DFT results

| compound | space group | theory | result |
|---|---|---|---|
| Sr3CuTa2O9 | C2/m | DFT-HSE06 | computed smallest valence-to-conduction band separation at the same k-point 3.93 eV; computed energy gap including spin-orbit interaction 3.79 eV |
| SrCoAs2O7 | P2_1/c | r2SCAN+U | computed smallest valence-to-conduction band separation at the same k-point 3.31 eV |